Ni on Ti's site in rhombohedral BaTiO3 (space group R3m) was studied in r²SCAN with HSE06 band edges, where its unpaired-electron count n_unp at a net charge of +2 equals 0.00, its unpaired-electron count n_unp at a net charge of 0 equals 0.00 and its unpaired-electron count n_unp at a net charge of -2 equals 2. Within r²SCAN+rVV10 with HSE06 band edges, the C_O defect in Mo₂ZrO₈ (space group #12) (8j site at (0.11, 0.24, 0.82)) is found to have an unpaired-electron count n_unp at a net charge of +4 of 0.00, an unpaired-electron count n_unp at a net charge of +2 of 0.00, an unpaired-electron count n_unp at a net charge of +1 of 1 and an unpaired-electron count n_unp at a net charge of 0 of 0.00. Within r²SCAN with HSE06 band edges, the Taᵢ defect in Si₂ON₂ (space group #36) (remark: further charges may be stable) is found to have an unpaired-electron count n_unp at a net charge of +4 of 1, an unpaired-electron count n_unp at a net charge of +3 of 2, an unpaired-electron count n_unp at a net charge of +2 of 1, an unpaired-electron count n_unp at a net charge of -1 of 0.00, an unpaired-electron count n_unp at a net charge of -2 of 1 and an unpaired-electron count n_unp at a net charge of -3 of 0.00. Within r²SCAN with HSE06 band edges, the V_Sr defect in scheelite-type ZnSrF₄ is found to have an unpaired-electron count n_unp at a net charge of 0 of 0.00, an unpaired-electron count n_unp at a net charge of -1 of 1 and an unpaired-electron count n_unp at a net charge of -2 of 0.00. Within r²SCAN+rVV10 with HSE06 band edges, N on Se's site in GeAsSe (space group Pnna) is found to have an unpaired-electron count n_unp at a net charge of +1 of 0.00, an unpaired-electron count n_unp at a net charge of 0 of 1 and an unpaired-electron count n_unp at a net charge of -1 of 0.00. Within r²SCAN+rVV10 with HSE06 band edges, the V_Cs defect in double perovskite ErNaCs₂Cl₆ (remark: further charges may be stable) is found to have an unpaired-electron count n_unp at a net charge of 0 of 1 and an unpaired-electron count n_unp at a net charge of -1 of 0.00. F on O's site in Ba2PtZrO6 (space group Fm-3m) was studied in r²SCAN with HSE06 band edges, where its unpaired-electron count n_unp at a net charge of +1 equals 0.00, its unpaired-electron count n_unp at a net charge of 0 equals 1 and its unpaired-electron count n_unp at a net charge of -1 equals 0.00. Within r²SCAN+rVV10 with HSE06 band edges, H vacancy in C4H6AgN3 (space group I-42d) (site 16e at 0.06 0.62 0.63) is found to have an unpaired-electron count n_unp at a net charge of +1 of 0.00, an unpaired-electron count n_unp at a net charge of 0 of 1 and an unpaired-electron count n_unp at a net charge of -1 of 0.00.